Simulation summary

r2SCAN+SOC run on ordered PbSe0.5S0.5 (P4/mmm) (remark: doubtful: it includes the strain energy of another functional's geometry) finished: energy of mixing from PbSe and PbS in the Fm-3m structure = 12.90 meV/atom